Computed values

| Crystal | Symmetry | System | Functional | Remark | Result |
|---|---|---|---|---|---|
| Bi6SnLa2 | C2/m, #12 | - | r²SCAN+rVV10 | - | elastic modulus c46 -6.5 GPa |
| Ag2CaSe2 | P-3m1, #164 | - | DFT (r2SCAN) | - | average vibrational frequency of the silver atoms 69 1/cm; average vibrational frequency of the calcium atoms 158 1/cm; average vibrational frequency of the selenium atoms 130 1/cm |
| NbMnS4 | P2/m, #10 | - | r²SCAN+rVV10 | - | density of states at the Fermi level 0.34 per eV per atom |
| Sc2CH2 | P-3m1, #164 | biaxially strained by +1% in the (0001) plane | AM05 | - | lowest zone-center optical phonon frequency (negative if imaginary) 216.3 1/cm |
| Cu3AuTiTe4 | P-43m | - | r²SCANh | - | formation energy per atom -0.34 eV per atom |
| C14H17NO2S3 | P-1, #2 | - | r²SCAN+rVV10 | - | E above hull 175 meV/atom; E_coh per atom 4.66 eV per atom; D_calc 1.52 g/cm³ |
| BiSnIn2Ag | P3m1, #156 | - | DFT (LDA) | without LO-TO splitting | highest optical phonon frequency at Γ 144 1/cm |
| monolayer MoxW1−xSe2 (x = 0.5) stacked on monolayer MoSe2 | - | - | HSE06 with r²SCAN's spin-orbit shift | - | calculated bandgap of MoSe2 1.79 eV; calculated bandgap of Mo0.5W0.5Se2 1.76 eV |
| Y3SbS | Pnma, #62 | - | r²SCAN+rVV10 | - | S quadrupolar coupling magnitude 3.03 MHz; highest NQR transition frequency for S 1.59 MHz |
| C18H30CdN4O6S2 | P-1, #2 | - | r²SCAN+rVV10 | - | Pugh's ductility index (B/G) 2.36; compressional wave velocity 3.85 km s⁻¹; transverse wave speed cT 2.00 km s⁻¹; average sound speed v_avg 2.24 km s⁻¹; Debye temperature TD 323 K; minimum phonon thermal conductivity 1.0 W/(m K) |
| ZnLi2N2H2 | Pbcn, #60 | - | DFT (r2SCAN) | - | E above hull 0.0 meV/atom; E_coh per atom 3.19 eV per atom; D_calc 3.06 g/cm³ |
| La2C | P-3m1, #164 | - | hybrid DFT (HSE06) | - | electronic density of states near the Fermi level (within about 0.2 eV) 0.543 states/eV per atom; Fermi-surface average of vF 4.134 10⁵ m/s |
| ZrHf2Sc2 | R-3m, #166 | - | DFT (r2SCAN) | - | Hf quadrupolar coupling magnitude 594 MHz; highest NQR transition frequency for Hf 127 MHz; Vzz at the Zr nucleus 0.05 ×10²¹ V/m²; EFG asymmetry parameter η at the Zr site 0.00; Zr quadrupolar coupling magnitude 0.206 MHz; highest NQR transition frequency for Zr 0.062 MHz |
| Ba2FeB2O6 | P-1, #2 | - | r²SCAN+U | - | vibrational contribution to the free energy at 50 K 82 meV/atom; vibrational contribution to the free energy at 100 K 79 meV/atom; vibrational contribution to the free energy at 200 K 68 meV/atom; vibrational contribution to the free energy at 298 K 50 meV/atom; vibrational contribution to the free energy at 600 K -39 meV/atom; vibrational contribution to the free energy at 1000 K -209 meV/atom |
| C2H8I3NSn | Pna21, #33 | - | r²SCAN+rVV10 | - | mean Bader basin volume V_Bader of N 10.8 Å3; mean Bader basin volume V_Bader of H 5.9 Å3; mean Bader basin volume V_Bader of Sn 26.6 Å3; mean Bader basin volume V_Bader of C 10.0 Å3; mean Bader basin volume V_Bader of I 49.5 Å3 |
| Y4P3Sb | Cmmm | on the lattice of Y4As3Sb | PET-OMat-S (machine-learned potential) | - | lowest zone-center optical phonon frequency (negative if imaginary) 80.71 1/cm |
| Ni4Ga3Si | R3 | - | DFT (r2SCAN) | - | intraband plasma frequency 4.20 eV; √⟨v_F²⟩ 5.81 ×10⁵ m/s; ρ0λ product 16.9 ×10⁻¹⁶ Ω m²; lowest plasma frequency ωp 4.15 eV; plasma frequency along the direction where it is highest 4.29 eV; electrical resistivity times electron mean free path (ρ·λ) for transport along the best axis 16.4 ×10⁻¹⁶ Ω m² |
| PtLaMgGe2 | I-4m2, #119 | - | OFR2 | - | electronic density of states near the Fermi level (within about 0.2 eV) 0.257 states/eV per atom |
| Hg2FeSeTe2 | C2/m, #12 | - | PBEsol+DMFT | - | largest long-lived d-shell local moment in the paramagnetic state 2.323 Bohr magnetons; highest instantaneous on-site magnetic moment of the d electrons 2.513 Bohr magnetons |
| TiMo3W2PtCu | Pm | - | EAM (force field) | - | lowest zone-center optical phonon frequency (negative if imaginary) 101.7 1/cm |
| P31c Si3N4(10-10) on I-42d CuInS2(110) | - | - | r²SCAN+rVV10 with HSE06 band edges | - | hole barrier from Si3N4 into CuInS2 -1.65 eV; electron barrier from CuInS2 into Si3N4 3.30 eV |
| TiZrHf2Se8 | - | sheet | TASK | - | ionization energy 5.92 eV |
| InCs3Br6 | P42/m, #84 | - | r²SCAN+rVV10 | - | energy offset between the first and second valence bands 0.00 eV |
| HgAcO6I | P312, #149 | biaxially strained by +2% in the (10-10) plane | hybrid DFT (HSE06) | - | calculated lowest direct bandgap 3.074 eV |